DFT-r2SCAN predicts that Be2AlO2N in Cmc21, No. 36 has a total spin moment of 0.00 μB/formula unit.
r2SCAN0 gives Rb3LaBr6 in R3 a net magnetic moment of 0.00 μB/formula unit.
r2SCAN+U gives barium cerium oxide (Ba2Ce2O5) in C2/m, No. 12 a magnetic moment of 0.00 μB per formula unit.
SCAN+rVV10 gives SrFeSn3 in I4mm a magnetic moment per formula unit of 1.89 μB.